| formula | symmetry | system | theory | remark | result |
|---|---|---|---|---|---|
| orthorhombic SrSnO3 | Pnma | O_i center | r2SCAN with HSE06 band edges | further charges may be stable | emission bandwidth at 300 K for electron capture by a center of charge +1 0.70 eV |
| MgMn2(BO3)2 | R-3 | at 300 K | r2SCAN+U | - | κL along a 4.6 W/(m·K); b-direction phonon thermal conductivity kph 4.6 W/(m·K); lattice thermal conductivity κl in the c direction 4.6 W/(m·K) |
| LaRu2GeAs | I4mm | - | DFT (r2SCAN) | - | 4p-projected electron count per As site in the occupied bands 3.3; normalized first moment of the occupied As 4p projected density of states about EF -4.53 eV |
| monoclinic Pd4Cu5As | C2/m | - | DFT (r2SCAN) | - | R at λ = 450 nm 53 %; R at λ = 550 nm 59 %; R at λ = 633 nm 64 %; R at λ = 650 nm 64 % |
| cubic MoH2 | Fm-3m | spin-orbit: if heavy | DFT (r2SCAN) | - | α²F-weighted log-average phonon energy from r2SCAN, including any correction for SOC 17.9 meV; intrinsic London penetration depth from r²SCAN, with any correction for spin-orbit coupling 38 nm; ξ0 (clean limit, r2SCAN + any SOC correction) 34 nm; r2SCAN pairing gap variation over the Fermi surface, with spin-orbit correction if any 41 %; λ⟨ω²⟩ (r2SCAN, with any SOC correction) 1483 meV² |
| hexagonal Ca3RhN3 | P63/m | - | DFT (r2SCAN) | - | 4d-projected electron count per Rh site in the occupied bands 7.5; normalized first moment of the occupied Rh 4d projected density of states about EF -3.87 eV; 2p-projected electron count per N site in the occupied bands 4.5; normalized first moment of the occupied N 2p projected density of states about EF -3.19 eV |
| AgSnO(AsO4) | C2/c | (110) surface, ending in O over AgOAs, from the bulk band edges | hybrid DFT (HSE06) | - | surface ionization potential 7.84 eV |
| R-3m PtCoO2(01-12) on P6/mmm MgB2(10-11) | - | - | r2SCAN+rVV10 | - | separation work 2.40 J m⁻²; minimum interfacial distance 1.46 Å; V_CPD 1.40 eV |
| KB3H8 | P21/m | electrons | HSE06+SOC | - | maximum S²σ/τ at 300 K 18 ×10¹⁰ W/(m K² s); maximum S²σ/τ at 600 K 41 ×10¹⁰ W/(m K² s); maximum S²σ/τ at 900 K 54 ×10¹⁰ W/(m K² s) |
| orthorhombic CuGaTeSe | I212121 | holes | HSE06+SOC | - | S (300 K, doping 1e+18 cm⁻³) 423 uV/K; S (300 K, doping 1e+19 cm⁻³) 243 uV/K; S (300 K, doping 1e+20 cm⁻³) 103 uV/K; S (300 K, doping 1e+21 cm⁻³) 39 uV/K |
| CoSnO3 | R3c | - | r2SCAN+U | - | highest lattice vibrational frequency 696 1/cm; average phonon frequency 350 1/cm; Debye temp. (from avg. phonon frequency) 672 K; maximum phonon gap 28 1/cm; zero-point energy 65.2 meV per atom; constant-volume specific heat capacity at 298 K 0.428 J g⁻¹ K⁻¹ |
| tetragonal Cu3ZnGa2 | P4/mmm | - | DFT (r2SCAN) | - | mass density 8.409 g/cm^3; ⟨dNN⟩ 2.566 Å; length of lattice vector a 3.053 Å; unit-cell parameter c 8.380 Å; average nearest-neighbor distance at the 8-coordinate Cu site 2.571 Å |
| trigonal LaScNi2Sn2 | P-3m1 | - | DFT (r2SCAN) | - | single-crystal elastic constant C11 181 GPa; single-crystal elastic constant C12 81.9 GPa; single-crystal elastic constant C13 47.9 GPa; single-crystal elastic constant C33 135 GPa; single-crystal elastic constant C44 47.7 GPa; single-crystal elastic constant C14 11.6 GPa |
| tetragonal CaScCu2 | P4/mmm | - | DFT (r2SCAN) | - | Bader partial charge averaged over Ca sites 1.28 e; Bader partial charge averaged over Sc sites 1.48 e; Bader partial charge averaged over Cu sites -1.38 e |
| trigonal Au6GeBi2 | P-3m1 | - | DFT (r2SCAN) | - | lightness in the CIE L*a*b* color space 84; a* (CIELAB colour) 1; CIE 1976 b* coordinate -1; chroma C* 1 |
| orthorhombic FeCoAlSi | Pmmm | - | DFT (r2SCAN) | - | mean sphere-integrated spin moment per Co atom 0.41 μ_B |
| orthorhombic ScYPtGa | Amm2 | - | hybrid DFT (HSE06) | - | softest optical mode frequency at q = 0 (negative if unstable) 92.71 1/cm |
| orthorhombic CaIn2CrF6 | Pmmn | - | r2SCAN+U | - | spacing between the uppermost valence band and the next one of like spin 0.00 eV |
| tetragonal NdRhSi3 | I4mm | - | DFT (r2SCAN) | - | superconducting critical temperature Tc at μ* = 0.10 without 4f magnetic moments 2.8 K; superconducting critical temperature Tc at μ* = 0.16 without 4f magnetic moments 0.89 K |
| AgPtB | P-3m1 | -3% uniaxial strain along [11-20] | DFT (r2SCAN) | - | elastic strain energy 1.930 meV per atom; axial stress under uniaxial loading (tensile positive) -1.602 GPa |
| tetragonal YNi4P3 | P4/mmm | - | DFT (r2SCAN) | - | Ni–P nearest-neighbor distance 2.24 Å; Y–P nearest-neighbor distance 2.93 Å |
| orthorhombic Y7Pt2S2 | Imm2 | - | DFT (r2SCAN) | - | number of interstitial electrons per formula unit 0.31 |
| cubic Hf6Zr2N | Fm-3m | - | DFT (r2SCAN) | - | Drude plasma energy ħΩ_p 4.33 eV; rms Fermi velocity ⟨v_F²⟩^(1/2) 3.95 ×10⁵ m/s; ρλ 11.0 ×10⁻¹⁶ Ω m² |
| orthorhombic MgCoGa | Cmcm | - | DFT (r2SCAN) | - | total magnetic moment per atom 0.45 μB/atom |